Computed values

Cr5S4 (chromium sulfide) (I4/m)
functional: PBEsol
remark: not the ground state
unit cell volume: 227.8 Å³
number of formula units Z: 2